- monoclinic PdBiO2 (space group P2_1/m, #11): DFT-r2SCAN volume of the unit cell 128.7 Å³, number of atoms in the cell 8
- rhombohedral NdNa3Cl6 (space group R3, #146): r²SCAN+rVV10 unit cell volume (hexagonal axes, 30 atoms) 788.7 Å³, volume per atom 26.29 Å³